{"compound": "Nb2NiRh2", "space_group": "C2/m", "method": "DFT-r2SCAN", "average net Bader charge per Nb atom [e]": 1.11, "average net Bader charge per Ni atom [e]": -0.40, "average net Bader charge per Rh atom [e]": -0.91}
{"compound": "Sr5NpN5", "space_group": "C2", "method": "DFT-r2SCAN", "average net Bader charge per Sr atom [e]": 1.35, "average net Bader charge per Np atom [e]": 2.23, "average net Bader charge per N atom [e]": -1.72}
{"compound": "Ba2 P2 Se6", "space_group": "R-3", "method": "r2SCAN+rVV10", "average net Bader charge per Ba atom [e]": 1.53, "average net Bader charge per P atom [e]": 0.42, "average net Bader charge per Se atom [e]": -0.65}
{"compound": "La5Ga4", "space_group": "C2/m", "method": "DFT-r2SCAN", "average net Bader charge per La atom [e]": 1.09, "average net Bader charge per Ga atom [e]": -1.36}
{"compound": "ZrPd4Zn2In", "space_group": "P4/mmm", "method": "DFT-r2SCAN", "average net Bader charge per Zr atom [e]": 1.74, "average net Bader charge per Pd atom [e]": -0.76, "average net Bader charge per Zn atom [e]": 0.30, "average net Bader charge per In atom [e]": 0.70}
{"compound": "Ir1 O6 Pd1 Sr2", "space_group": "C2/m", "method": "DFT-r2SCAN", "average net Bader charge per Sr atom [e]": 1.62, "average net Bader charge per Pd atom [e]": 0.91, "average net Bader charge per Ir atom [e]": 2.22, "average net Bader charge per O atom [e]": -1.06}
{"compound": "Ba1 O12 Rh4 Sb2", "space_group": "I4/m", "method": "DFT-r2SCAN", "average net Bader charge per Ba atom [e]": 1.71, "average net Bader charge per Rh atom [e]": 1.41, "average net Bader charge per Sb atom [e]": 2.96, "average net Bader charge per O atom [e]": -1.10}
{"compound": "Ca2 In1 Pd5 Zn2", "space_group": "P4/mbm", "method": "DFT-r2SCAN", "average net Bader charge per Ca atom [e]": 1.39, "average net Bader charge per Pd atom [e]": -0.71, "average net Bader charge per Zn atom [e]": 0.16, "average net Bader charge per In atom [e]": 0.44}
{"compound": "Rh", "space_group": "Cmcm", "method": "DFT-r2SCAN", "average net Bader charge per Rh atom [e]": 0.00}
{"compound": "Cu5Ge2S7", "space_group": "Cc", "method": "DFT-r2SCAN", "average net Bader charge per Cu atom [e]": 0.58, "average net Bader charge per Ge atom [e]": 1.33, "average net Bader charge per S atom [e]": -0.79}
{"compound": "Ca3Zn4Ga4", "space_group": "Immm", "method": "DFT-r2SCAN", "average net Bader charge per Ca atom [e]": 1.39, "average net Bader charge per Zn atom [e]": -0.34, "average net Bader charge per Ga atom [e]": -0.70}
{"compound": "Ag4 Ga4 La3", "space_group": "Immm", "method": "DFT-r2SCAN", "average net Bader charge per La atom [e]": 1.51, "average net Bader charge per Ag atom [e]": -0.67, "average net Bader charge per Ga atom [e]": -0.46}
{"compound": "Hf1 Se4 V1", "space_group": "C2/m", "method": "r2SCAN+rVV10", "average net Bader charge per Hf atom [e]": 2.01, "average net Bader charge per V atom [e]": 1.43, "average net Bader charge per Se atom [e]": -0.86}
{"compound": "Au3 Yb7", "space_group": "P6₃mc", "method": "DFT-r2SCAN", "average net Bader charge per Yb atom [e]": 0.94, "average net Bader charge per Au atom [e]": -2.19}
{"compound": "Br6 K2 Mg1 Sn1", "space_group": "P2₁/c", "method": "r2SCAN+rVV10", "average net Bader charge per K atom [e]": 0.85, "average net Bader charge per Mg atom [e]": 1.71, "average net Bader charge per Sn atom [e]": 1.21, "average net Bader charge per Br atom [e]": -0.77}
{"compound": "Cl1 N3 Pb1", "space_group": "P2₁/m", "method": "DFT-r2SCAN", "average net Bader charge per Pb atom [e]": 1.43, "average net Bader charge per N atom [e]": -0.25, "average net Bader charge per Cl atom [e]": -0.68}
{"compound": "Ba4Ir3TaO12", "space_group": "R-3m", "method": "DFT-r2SCAN", "average net Bader charge per Ba atom [e]": 1.63, "average net Bader charge per Ir atom [e]": 1.57, "average net Bader charge per Ta atom [e]": 2.94, "average net Bader charge per O atom [e]": -1.18}
{"compound": "Nb5 Sb1 Si2", "space_group": "I4/mcm", "method": "DFT-r2SCAN", "average net Bader charge per Nb atom [e]": 0.74, "average net Bader charge per Si atom [e]": -1.20, "average net Bader charge per Sb atom [e]": -1.29}
{"compound": "Ag3 F6 I2 Ta1", "space_group": "C2/m", "method": "DFT-r2SCAN", "average net Bader charge per Ag atom [e]": 0.50, "average net Bader charge per Ta atom [e]": 3.28, "average net Bader charge per I atom [e]": -0.24, "average net Bader charge per F atom [e]": -0.71}
{"compound": "Co3 Cu1 Ni2 S8", "space_group": "R3m", "method": "DFT-r2SCAN", "average net Bader charge per Cu atom [e]": 0.60, "average net Bader charge per Ni atom [e]": 0.64, "average net Bader charge per Co atom [e]": 0.78, "average net Bader charge per S atom [e]": -0.53}
{"compound": "In1 La2 Rh3", "space_group": "R-3m", "method": "DFT-r2SCAN", "average net Bader charge per La atom [e]": 1.32, "average net Bader charge per Rh atom [e]": -0.94, "average net Bader charge per In atom [e]": 0.17}
{"compound": "In4 Ir1 S1", "space_group": "Imma", "method": "DFT-r2SCAN", "average net Bader charge per Ir atom [e]": -1.37, "average net Bader charge per In atom [e]": 0.62, "average net Bader charge per S atom [e]": -1.11}
{"compound": "Au1 Cu6 Zn1", "space_group": "P-6m2", "method": "DFT-r2SCAN", "average net Bader charge per Cu atom [e]": 0.06, "average net Bader charge per Au atom [e]": -0.61, "average net Bader charge per Zn atom [e]": 0.22}
{"compound": "Ba2 F8 K1 La1", "space_group": "I-4m2", "method": "DFT-r2SCAN", "average net Bader charge per K atom [e]": 0.89, "average net Bader charge per Ba atom [e]": 1.72, "average net Bader charge per La atom [e]": 2.37, "average net Bader charge per F atom [e]": -0.84}
{"compound": "CaIrZn2", "space_group": "Cmcm", "method": "DFT-r2SCAN", "average net Bader charge per Ca atom [e]": 1.39, "average net Bader charge per Ir atom [e]": -1.46, "average net Bader charge per Zn atom [e]": 0.04}
{"compound": "Ca3 Cl1 H5", "space_group": "Cmcm", "method": "DFT-r2SCAN", "average net Bader charge per Ca atom [e]": 1.50, "average net Bader charge per H atom [e]": -0.73, "average net Bader charge per Cl atom [e]": -0.85}
{"compound": "Mo1 Ni1 Pt2", "space_group": "Pmmn", "method": "DFT-r2SCAN", "average net Bader charge per Mo atom [e]": 1.18, "average net Bader charge per Ni atom [e]": 0.10, "average net Bader charge per Pt atom [e]": -0.64}
{"compound": "Co1 Cr8 Cu3 Se16", "space_group": "P-4m2", "method": "DFT-r2SCAN", "average net Bader charge per Cu atom [e]": 0.50, "average net Bader charge per Co atom [e]": 0.81, "average net Bader charge per Cr atom [e]": 1.24, "average net Bader charge per Se atom [e]": -0.77}
{"compound": "Ba2 Ge1 Rh2 Si1", "space_group": "P4mm", "method": "r2SCAN+rVV10", "average net Bader charge per Ba atom [e]": 0.97, "average net Bader charge per Rh atom [e]": -0.83, "average net Bader charge per Ge atom [e]": -0.41, "average net Bader charge per Si atom [e]": 0.12}
{"compound": "Ga1 In5 Mg1", "space_group": "P4/mmm", "method": "DFT-r2SCAN", "average net Bader charge per Mg atom [e]": 1.43, "average net Bader charge per In atom [e]": -0.24, "average net Bader charge per Ga atom [e]": -0.21}
{"compound": "Au1 K1 Pu1 S3", "space_group": "Cmcm", "method": "r2SCAN+rVV10", "average net Bader charge per K atom [e]": 0.83, "average net Bader charge per Au atom [e]": 0.00, "average net Bader charge per Pu atom [e]": 1.92, "average net Bader charge per S atom [e]": -0.92}
{"compound": "Cd2 O6 Pa1 Tl1", "space_group": "R3", "method": "DFT-r2SCAN", "average net Bader charge per Tl atom [e]": 1.66, "average net Bader charge per Cd atom [e]": 1.31, "average net Bader charge per Pa atom [e]": 2.94, "average net Bader charge per O atom [e]": -1.20}